Computed values

We ran r2SCAN on MgLi2SiTe4 in I-42m (+2% uniaxial strain along [100]) and found that its minimum optical phonon frequency ω_min at the Γ point (imaginary modes negative) is 51.31 cm⁻¹, its average high-frequency dielectric constant is 5.629 and its polarization-averaged long-wavelength refractive index is 2.373.

When Na3Li3TePo2 in Imm2 (under uniaxial strain of +2.25% in the [001] direction, other dimensions fixed) is calculated with r2SCAN, the minimum optical phonon frequency ω_min at the Γ point (imaginary modes negative) is 43.07 cm⁻¹, the average high-frequency dielectric constant is 4.596 and the polarization-averaged long-wavelength refractive index is 2.144.

We ran PET-OMAD-S (machine-learned potential) on MgZn3S2Te2 in Pm and found that its minimum optical phonon frequency ω_min at the Γ point (imaginary modes negative) is 33.42 cm⁻¹.

When Ba4Au2AsP in P2/m is calculated with PBEsol, the minimum optical phonon frequency ω_min at the Γ point (imaginary modes negative) is 21.91 cm⁻¹, the direction-averaged lattice contribution to the thermal conductivity at 300 K is 1.105 W/mK and the mean κ_lat of the monoisotopic crystal at T = 300 K is 1.106 W/mK.

When RuSi2 in I4/mcm (with the lattice vectors of CoSi2) is calculated with PET-OMat-S (machine-learned potential), the minimum optical phonon frequency ω_min at the Γ point (imaginary modes negative) is -127.6 cm⁻¹.

We ran PBEsol on B11 TiAu in P4/nmm ([110]–[001] shear strain: +3.38%) and found that its minimum optical phonon frequency ω_min at the Γ point (imaginary modes negative) is 102.6 cm⁻¹.

When Co3Al2Ge2 in Immm is calculated with CHGNet 0.3.0 (machine-learned potential), the minimum optical phonon frequency ω_min at the Γ point (imaginary modes negative) is 61.60 cm⁻¹.

When LaCu2BiO2Se2 in P4mm is calculated with PBEsol, the minimum optical phonon frequency ω_min at the Γ point (imaginary modes negative) is 52.85 cm⁻¹.

We ran MACE-MPA-0 (machine-learned potential) on TaNbAs4 in Cm (-3% uniaxial strain along [001]) and found that its minimum optical phonon frequency ω_min at the Γ point (imaginary modes negative) is 113.6 cm⁻¹.

We ran MACE-MPA-0 (machine-learned potential) on K3Au2Br in P4/mmm and found that its minimum optical phonon frequency ω_min at the Γ point (imaginary modes negative) is 29.86 cm⁻¹.

When L12 Pt3In in Pm-3m is calculated with LDA, the minimum optical phonon frequency ω_min at the Γ point (imaginary modes negative) is 106.7 cm⁻¹.

We ran HSE06 on Al2Ga2P3As in P3m1 and found that its minimum optical phonon frequency ω_min at the Γ point (imaginary modes negative) is 65.46 cm⁻¹.